Calculated properties

1. LaNbO4 [P21/c]: hybrid DFT (HSE06) unit-cell volume 328.3 Å³, number of formula units Z 4, volume per atom 13.68 Å³
2. A15 trimolybdenum silicide: DFT (r2SCAN) volume of the conventional unit cell (Z = 2) 116.6 Å³
3. ZrSiC2 [P3m1]: DFT (PBEsol) cell volume (Z = 3) 158.1 Å³
4. Mn-Ga-Al compound MnGaAl<sub>3</sub> [Imma]: DFT (r2SCAN) volume of the unit cell 315.0 Å³, number of formula units Z 4, volume per atom 15.75 Å³
5. NiAlGe2 [P-3m1]: DFT (r2SCAN) unit-cell volume (80 atoms) 1392 Å³
6. Ba-Y-Ni compound BaYNi<sub>10</sub> [Pmmm]: DFT (r2SCAN) unit-cell volume (12 atoms) 168.6 Å³, volume per atom 14.05 Å³
7. gold germanide AuGe<sub>4</sub> [Ccce]: hybrid DFT (HSE06) volume of the conventional unit cell (Z = 4) 378.7 Å³, volume per atom 18.93 Å³
8. Hg2CdTeSe2 [I-4m2]: r²SCAN+rVV10 cell volume (Z = 2) 367.7 Å³
9. alpha-Fe2O3 [R-3c]: r²SCANh conventional cell volume (hexagonal axes, 30 atoms) 298.8 Å³
10. Co-Ni-Al compound Co<sub>4</sub>Ni<sub>2</sub>Al<sub>9</sub> [R3]: DFT (r2SCAN) cell volume (hexagonal axes) 601.9 Å³, number of atoms in the cell 45
11. Ca-Y-Al compound Ca<sub>3</sub>Y<sub>3</sub>Al<sub>2</sub> [Im-3m]: DFT (r2SCAN) cell volume V 932.5 Å³, number of atoms in the cell 32
12. body-centered cubic niobium metal: GFN1-xTB (tight binding) volume of the conventional unit cell (2 atoms) 38.16 Å³